{"formula": "Th", "sg": "Fm-3m", "xc": "r2SCAN+rVV10", "conventional cell volume (4 atoms) [Å³]": 126.7, "volume per atom [Å³]": 31.68}
{"formula": "Zn2BVAs4", "sg": "I-4", "xc": "PBEsol", "conventional cell volume [Å³]": 310.8, "number of formula units Z": 2}